* Sr₄AsP₂ (space group I4̄2d, #122): r2SCAN+rVV10 avg. Bader charge (Sr) 1.39 e, avg. Bader charge (As) -1.80 e, avg. Bader charge (P) -1.87 e
* orthorhombic inverse perovskite Ca₃GeO (space group Pnma, #62): r²SCAN avg. Bader charge (Ca) 1.37 e, avg. Bader charge (Ge) -2.54 e, avg. Bader charge (O) -1.56 e